Computed values

When Rb3FeH6 in Fm-3m is calculated with BLYP (remark: another spin order may be lower), the total magnetic moment is 1.0 μB/formula unit. When Ba3ScFe2O9 in P-3m1 is calculated with BEEF-vdW, the total magnetic moment is 6.84 μB/formula unit. We ran PBE+U on melilite-type K2CoV2O7 and found that its total magnetic moment is 3.0 μB/formula unit. When CoRuAl in F-43m is calculated with r2SCAN meta-GGA (remark: another spin order may be lower), the total magnetic moment is 2.71 μB/formula unit. When CrCo4Ga3 in P4/mmm is calculated with DFT (PBEsol) (remark: other calculations of this phase find no net moment), the total magnetic moment is 3.45 μB/formula unit. When MgTiN2 in R-3m is calculated with r2SCAN meta-GGA, the total magnetic moment is 0.00 μB/formula unit. We ran HSE06 hybrid DFT on DyNbO4 in P2/c (remark: another spin order may be lower) and found that its total magnetic moment is 5.00 μB/formula unit. We ran r2SCAN meta-GGA on Ca2GaSn in Amm2 and found that its total magnetic moment is 0.00 μB/formula unit. When Sr4MgCrO4(CO3)2 in C2 is calculated with r2SCAN+U+rVV10, the total magnetic moment is 0.00 μB/formula unit. We ran r2SCAN+rVV10 on KDyS2 in R-3m (remark: 4f moments left out) and found that its total magnetic moment is 0.00 μB/formula unit. When Pa3Ir3Sb4 in I-43d is calculated with r2SCAN+rVV10, the total magnetic moment is 0.00 μB/formula unit. When Fe4Rh5Zn in P4/mmm is calculated with r2SCAN meta-GGA (remark: another spin order may be lower), the total magnetic moment is 18.11 μB/formula unit. When AgPt2Se4 in Fd-3m is calculated with r2SCAN+rVV10, the total magnetic moment is 0.00 μB/formula unit. When PdAs3 in Im-3 is calculated with DFT (PBEsol), the total magnetic moment is 0.00 μB/formula unit. When LiFePO4 in Pnma is calculated with B3LYP (remark: in its own antiferromagnetic order), the total magnetic moment is 0.00 μB/formula unit. We ran DFT (PBEsol) on AgCuCoSn in F-43m and found that its total magnetic moment is 0.50 μB/formula unit. We ran r2SCAN meta-GGA on Li4Mn5Sn3O16 in Cm (remark: another spin order may be lower) and found that its total magnetic moment is 19.01 μB/formula unit. We ran r2SCAN meta-GGA on Ni2GeSi3 in P-4m2 and found that its total magnetic moment is 0.00 μB/formula unit. We ran r2SCAN meta-GGA on Co2Rh4Be2Al3 in I4/mmm (remark: the magnetic order is undecided) and found that its total magnetic moment is 3.68 μB/formula unit. We ran DFT (PBEsol) on V2Be3Zn in P63/mmc and found that its total magnetic moment is 0.00 μB/formula unit. We ran r2SCAN meta-GGA on CePt5Sb in R-3m and found that its total magnetic moment is 0.00 μB/formula unit. When ThFeP2 in P4/nmm is calculated with r2SCAN meta-GGA, the total magnetic moment is 0.00 μB/formula unit. When MgInAsSe in Pmm2 is calculated with HSE06 hybrid DFT, the total magnetic moment is 0.00 μB/formula unit. When gamma-LiBO2 is calculated with r2SCAN+rVV10, the total magnetic moment is 0.00 μB/formula unit. We ran r2SCAN+U on post-perovskite NaCoF3 and found that its total magnetic moment is 0.00 μB/formula unit. We ran DFT (PBE) on CoPtNi2 in Pmm2 and found that its total magnetic moment is 3.64 μB/formula unit. We ran r2SCAN meta-GGA on BaCo2SnN2 in P1 (remark: the magnetic order is undecided) and found that its total magnetic moment is 3.4 μB/formula unit. We ran r2SCAN+U+rVV10 on Cs2MoSCl5 in I4mm and found that its total magnetic moment is 0.00 μB/formula unit. We ran r2SCAN meta-GGA on Ba4Sc3TcO12 in Im-3m and found that its total magnetic moment is 0.00 μB/formula unit. We ran HSEsol on Zn3PBr3 in Pm and found that its total magnetic moment is 0.00 μB/formula unit. When Ni6InSn in P-6m2 is calculated with r2SCAN meta-GGA (remark: the magnetic order is undecided), the total magnetic moment is 0.46 μB/formula unit. We ran r2SCAN+rVV10 on La3Ir2C2Sb in Pmmm and found that its total magnetic moment is 0.00 μB/formula unit.